the orthorhombic calcium hafnate (001) surface (Pnma, orthorhombic) (slab: large) was studied in the study of adsorption in HSE06+D4 (starting from r2SCAN's structures), where its E_ads of OH (HSE06+D4) equals 1.00 eV.